{"compound": "K2Zn2ZrS5", "space_group": "Cmc21", "method": "r2SCAN", "unit cell volume [Å³]": 958.4, "number of atoms in the cell": 40}
{"compound": "Ta3Hg", "space_group": "Pm-3n", "method": "vdW-DF2", "cell volume V (Z = 2) [Å³]": 156.1}
{"compound": "Ag16ScGa15Te8S24", "space_group": "P1", "method": "r²SCANh", "conventional cell volume (Z = 1) [Å³]": 1516}
{"compound": "TiTaCN", "space_group": "P4/mmm", "method": "PBE", "volume of the unit cell (Z = 1) [Å³]": 41.76, "volume per atom [Å³]": 10.44}
{"compound": "ReS4Zr", "space_group": "P-6m2, #187", "method": "vdW-DF", "unit cell volume (Z = 1) [Å³]": 130.6}
{"compound": "Ag2BaSiSn", "space_group": "I4mm, #107", "method": "PET-OMat-S (machine-learned potential)", "volume of the unit cell (Z = 2) [Å³]": 248.3}
{"compound": "ordered Na4Sn0.5Ge0.5O3", "space_group": "P1, #1", "method": "SevenNet-0 (machine-learned potential)", "unit cell volume (16 atoms) [Å³]": 263.9}
{"compound": "lithium nickel oxide", "space_group": "Imma, #74", "method": "PBEsol", "unit cell volume [Å³]": 255.8, "number of atoms in the cell": 32}
{"compound": "RuIr3", "space_group": "Pm-3m", "method": "r²SCAN+SOC", "conventional cell volume [Å³]": 56.14, "number of formula units Z": 1, "volume per atom [Å³]": 14.03}
{"compound": "TiWIr6", "space_group": "P-6m2", "method": "SevenNet-0 (machine-learned potential)", "unit-cell volume [Å³]": 117.9, "number of formula units Z": 1, "volume per atom [Å³]": 14.73}
{"compound": "MgZr2", "space_group": "R-3m", "method": "r²SCAN+rVV10", "unit-cell volume (hexagonal axes) [Å³]": 209.8, "number of formula units Z": 3}
{"compound": "BeP4Zn5", "space_group": "Pmmn, #59", "method": "r2SCAN", "volume of the conventional unit cell (Z = 4) [Å³]": 694.8}
{"compound": "CBrN", "space_group": "Pmmn", "method": "LDA", "remark": "doubtful: it relaxed to a cell whose proportions differ from the given one's by over 8%", "cell volume V (6 atoms) [Å³]": 106.6}
{"compound": "hexagonal tungsten disilicide", "method": "r2SCAN", "volume of the unit cell [Å³]": 120.0, "number of atoms in the cell": 9}
{"compound": "TaNi4Al5", "space_group": "P4/mmm", "method": "PET-OMat-S (machine-learned potential)", "unit-cell volume (10 atoms) [Å³]": 129.5, "volume per atom [Å³]": 12.95}
{"compound": "Bi3Ga4Sb", "space_group": "P-43m, #215", "method": "r2SCAN", "cell volume (8 atoms) [Å³]": 249.7}
{"compound": "Ba15HfZr4Ti12O48", "space_group": "P1", "method": "r2SCAN", "unit-cell volume (Z = 1) [Å³]": 1078}
{"compound": "Bi3Hf4Te", "space_group": "Pmmn, #59", "method": "r²SCAN+D4", "unit cell volume [Å³]": 421.9, "number of formula units Z": 2, "volume per atom [Å³]": 26.37}
{"compound": "RbNaNi2F6", "space_group": "P4/mmm", "method": "r²SCAN+rVV10", "unit cell volume [Å³]": 125.2, "number of formula units Z": 1}
{"compound": "Ba2CuTeO6", "space_group": "C2/m", "method": "r²SCAN+D4", "volume of the conventional unit cell (Z = 4) [Å³]": 563.6}
{"compound": "Ru3ZnGe2", "space_group": "P4/mmm", "method": "HSE06", "conventional cell volume (Z = 1) [Å³]": 80.58}
{"compound": "CrRu2Ga2", "space_group": "I4/mmm", "method": "r2SCAN", "volume of the conventional unit cell [Å³]": 137.1, "number of formula units Z": 2, "volume per atom [Å³]": 13.71}
{"compound": "YGe64", "space_group": "P-43m", "method": "r2SCAN", "conventional cell volume (Z = 1) [Å³]": 1502}
{"compound": "Ni2Y", "space_group": "Fd-3m, #227", "method": "PET-OMat-S (machine-learned potential)", "cell volume [Å³]": 367.6, "number of formula units Z": 8, "volume per atom [Å³]": 15.31}
{"compound": "AgClO4Pb4", "space_group": "P4/n, #85", "method": "rev-vdW-DF2", "unit cell volume (20 atoms) [Å³]": 429.1, "volume per atom [Å³]": 21.45}
{"compound": "Br5Cs3Hg", "space_group": "I4/mcm, #140", "method": "r²SCAN+rVV10", "cell volume V (36 atoms) [Å³]": 1405}
{"compound": "C2NOZr4", "space_group": "Cmmm, #65", "method": "SevenNet-l3i5 (machine-learned potential)", "unit-cell volume (16 atoms) [Å³]": 203.3}
{"compound": "bismuth oxyselenide", "space_group": "I4/mmm, #139", "method": "PBEsol", "unit cell volume (10 atoms) [Å³]": 182.3, "volume per atom [Å³]": 18.23}
{"compound": "ordered Hf0.2Zr0.8", "space_group": "Immm, #71", "method": "r2SCAN", "unit cell volume [Å³]": 229.0, "number of atoms in the cell": 10}
{"compound": "Co6ScTa", "space_group": "Fm-3m, #225", "method": "r2SCAN", "unit cell volume [Å³]": 390.4, "number of atoms in the cell": 32}
{"compound": "AsCeNi", "space_group": "P63/mmc, #194", "method": "r2SCAN", "conventional cell volume (12 atoms) [Å³]": 234.6}
{"compound": "Co3Ir", "space_group": "Pmm2, #25", "method": "PET-OMat-S (machine-learned potential)", "volume of the unit cell (4 atoms) [Å³]": 47.56}